Computed values

When monoclinic Ti₂GeO₆ (C2) is calculated with rigid-ion Morse (force field) (remark: doubtful), the conventional cell volume (18 atoms) is 332.5 Å³.

When Sc2N (P63mc) is calculated with DFT-PBEsol, the conventional cell volume (Z = 2) is 94.16 Å³ and the volume per atom is 15.69 Å³.

We ran DFT-PBE on tetragonal SiO₂ (silica) (I4₁/amd) and found that its unit cell volume (Z = 4) is 106.1 Å³.

We ran DFT-r2SCAN on monoclinic InGa₂Al₂Sb₅ (Cm) and found that its unit cell volume is 605.4 Å³, its number of formula units Z is 2 and its volume per atom is 30.27 Å³.

We ran DFT-r2SCAN on tetragonal SnZnS₂ (P4/mmm) and found that its unit cell volume (4 atoms) is 81.26 Å³ and its volume per atom is 20.32 Å³.

When triclinic Y₂Cu₂Sn₂Se₅S (P1) is calculated with DFT-r2SCAN, the unit cell volume is 291.4 Å³, the number of atoms in the cell is 12 and the volume per atom is 24.28 Å³.

We ran DFT-PBEsol on tetragonal Ba₂CuInO₃S (P4/nmm) and found that its unit-cell volume (Z = 2) is 279.1 Å³.

When orthorhombic VMo₂Si₆ (Fmmm) is calculated with SevenNet-l3i5 (machine-learned potential), the cell volume is 481.5 Å³ and the number of atoms in the cell is 36.

When Sc2MnNiO6 (P21/c) is calculated with DFT-PBEsol (remark: not the ground state), the unit-cell volume is 192.0 Å³ and the number of formula units Z is 2.

When hexagonal Pb₃Mg₂O₈ (P6₃mc) is calculated with DFT-HSE06, the volume of the conventional unit cell is 342.2 Å³ and the number of atoms in the cell is 26.

When Li3SnBi2 (P4/mmm) is calculated with r²SCAN+rVV10, the unit cell volume (Z = 1) is 135.5 Å³.

We ran DFT-r2SCAN on cubic HfZr₃N₄ (Pm3̄m) and found that its unit cell volume (8 atoms) is 95.36 Å³ and its volume per atom is 11.92 Å³.

We ran PET-OMat-S (machine-learned potential) on IrPt3 (P4/nmm) and found that its unit-cell volume (8 atoms) is 122.7 Å³.

When Bi6Se4S2Te3 (Cm) is calculated with HSE06+D3, the unit-cell volume (Z = 2) is 903.4 Å³ and the volume per atom is 30.11 Å³.

We ran SevenNet-0 (machine-learned potential) on orthorhombic Zr₄Ag₃AuZn₄ (Imm2) and found that its unit-cell volume (Z = 2) is 444.1 Å³.

We ran MS0 on trigonal MgLaNi₂Bi₂ (P3̄m1) and found that its volume of the unit cell (Z = 1) is 126.3 Å³ and its volume per atom is 21.05 Å³.